DFT results

Formula	Symmetry	Method	Remark	net magnetic moment [μB per formula unit]
BaIn2Pt5	Imm2	r²SCAN	-	0.00
Cs2KLuI6	Fm-3m	r2SCAN+rVV10	-	0.00
GdTh5	Cmmm	r²SCAN	-	0.00
Ba4CaSnNb2O12	R-3m	r²SCAN	-	0.00
Zr2ZnIn3	Cmmm	r2SCAN+rVV10	-	0.00
Cl2H6Mg3O6Pd	C2/m	r2SCAN+rVV10	-	0.00
As2Cs2Pd	Cmcm	HSEsol	-	0.00
PrH3O3	P63/m	r²SCAN	other calculations of this phase find no net moment	2.00
Te3TiV2	P6322	r2SCAN+D4	-	0.00
C2Cr2Sr	I4/mmm	LDA	-	0.01
GaO5OsSr	C2/c	r²SCAN	-	0.00
Ga4In2O9	C2/m	r²SCAN	-	0.00
PtTc3	P63/mmc	r²SCAN	-	0.00
GaN4PZn2	I-4	r²SCAN	-	0.00
Br2LuNdO2	P4/nmm	r²SCAN	4f moments left out	0.00
HfIn2S5	P-3m1	r2SCAN+rVV10	-	0.00